Calculated properties

* La$_2$AgAu$_3$Zn$_4$ in P$\bar{4}$m2: r2SCAN volume of the conventional unit cell (10 atoms) 207.0 Å³
* NiGeWO$_6$ in P1: r²SCAN+U volume of the conventional unit cell (9 atoms) 106.2 Å³, volume per atom 11.80 Å³
* SrTe$_2$O$_7$ in Imma: r2SCAN volume of the conventional unit cell (40 atoms) 553.2 Å³, volume per atom 13.83 Å³
* Ti$_3$Sn$_7$O$_{20}$ in Cmmm: r2SCAN volume of the conventional unit cell 696.0 Å³, number of formula units Z 2, volume per atom 11.60 Å³
* SiH$_3$Br in Cmc2$_1$: PBEsol+D3(BJ) volume of the conventional unit cell 296.3 Å³, number of formula units Z 4
* YCuI$_4$ in P4/nbm: r²SCAN+D4 volume of the conventional unit cell 410.0 Å³, number of formula units Z 2
* IrInO4 in I41md: r²SCAN+D3(BJ)-ATM+SOC volume of the conventional unit cell (Z = 4) 280.7 Å³
* ScRu$_4$Sn$_6$ in I$\bar{4}$2m: SevenNet-l3i5 (machine-learned potential) volume of the conventional unit cell (22 atoms) 467.8 Å³